DFT results

At the GFN1-xTB (tight binding) level, wurtzite InN in P63mc shows a unit cell volume (Z = 2) of 69.65 Å³.

At the PET-MAD-S 1.6 (machine-learned potential) level, CuScAlSe2Te2 in C2 shows a volume of the conventional unit cell of 393.1 Å³ and a number of atoms in the cell of 14.